Bi2Ba6SbAs [P2_1/c] by r2SCAN+rVV10 shifted to the HSE06 gap → calculated onset above band gap 0.14 eV, onset of direct absorption at 10 per μm 1.86 eV, direct absorption at 589 nm 26 per μm, efficiency of an ideal solar cell 0.5 μm thick by direct absorption 28.7 %
AlGa7P8 [Pm], neutral H_i, 32-atom host supercell by HLE16 → net spin moment of the cell 1 μB, largest spin moment on one atom 0.216 μB
monoclinic Ni3Sn4(100)/D03 LaMg3(100) by r2SCAN+rVV10 → shortest distance across 2.55 Å
CdSrS2O8 [R-3], with the lattice vectors of SrMgS2O8 by HSE06+BSE → binding energy of the lowest direct exciton 0.918 eV, refractive index at 589 nm with excitons 1.783
Sr3GeO5 [P4/ncc], V_Ge by HSE (remark: further charges may be stable) → transition level above valence band (+2/0) 0.65 eV, transition level below conduction band (+2/0) 3.97 eV, transition level above valence band (0/-2) 2.06 eV, transition level below conduction band (0/-2) 2.57 eV, transition level above valence band (-2/-4) 2.64 eV, transition level below conduction band (-2/-4) 1.98 eV
AlFe8Nb3 [P3m1] by r²SCAN → states at the Fermi level 0.76 per eV per atom
IrMgY2O6 [P2_1/c] by r²SCAN → mean Bader basin volume (Y) 12.0 Å³, mean Bader basin volume (Mg) 4.4 Å³, mean Bader basin volume (Ir) 12.0 Å³, mean Bader basin volume (O) 12.3 Å³
Ti2CS MAX phase by r2SCAN + spin-orbit coupling (remark: The undoped crystal's own electrons and holes change the coefficient by 10 μV/K or more up to 10²¹ per cm³ at 300 K, up to 10²¹ at 600 K and up to 10²¹ at 900 K, and the second set's often at heavier doping and lower temperature too. Those values, of which some even have their sign reversed, hang on the overlap, and on giving electrons and holes the same relaxation time. r2SCAN can close a real gap) → undoped Seebeck coefficient (a, 600 K) -24 μV/K, undoped Seebeck coefficient (a, 900 K) -21 μV/K, undoped Seebeck coefficient (c, 300 K) -29 μV/K, undoped Seebeck coefficient (c, 600 K) -42 μV/K, undoped Seebeck coefficient (c, 900 K) -49 μV/K
Rh6Zr2C [Fm-3m] by r²SCAN (remark: metallic, and in good metals electrons carry most of the heat) → bulk over shear modulus 2.35, longitudinal sound speed 5.98 km/s, transverse sound speed 3.12 km/s, mean sound speed 3.49 km/s, Debye temperature 428 K, minimum lattice thermal conductivity 1.2 W/(m K)
Sc3DyNa4Te8 [R-3m] by r2SCAN+rVV10 → hole mass (in the ab plane) 0.31 m_e, hole mass (along c) 2.9 m_e
Gd4Si2O7Se3 [I4_1/amd] by r2SCAN shifted to the HSE06 gap → refractive index at long wavelengths 2.25, electronic permittivity 5.05, refractive index at 589 nm 2.34, birefringence at long wavelengths 0.007, birefringence at 589 nm 0.008, Abbe number 18
NiCaSi3(100) slab [I4mm], 8.1 Å thick film by DFT-LDA → density of states within about 0.2 eV of the Fermi level 0.428 states/eV per atom
RaSr4Se5 [C2/m] by r2SCAN+rVV10 → electrons per atom (filled shells, Se 4p) 5.5, band centre from the valence band top (filled shells, Se 4p) -1.07 eV
Sn2SrBaSe4 [P2/m], V_Se, crystallographic site 2n, (x, y, z) = (0.26, 0.5, 0.26) by HSE (remark: further charges may be stable; By its imaginary polar vibration the perfect crystal would distort at 0 K, and these numbers are for the undistorted form) → transition level above valence band (+2/0) 1.08 eV, transition level below conduction band (+2/0) 0.47 eV
fluorite ThO2 by r²SCAN → mean phonon frequency (Th) 134 cm-1, mean phonon frequency (O) 385 cm-1
La3RhPt2In3 [P-62m] by r²SCAN → unscreened plasma energy of free electrons 3.50 eV, least unscreened plasma energy over polarisations 3.28 eV, lowest plasmon 12.63 eV, plasmonic quality −ε1/ε2 at 633 nm 0.07, sunlight absorbed by an opaque piece 45 %, daylight through a 10 nm film 32 %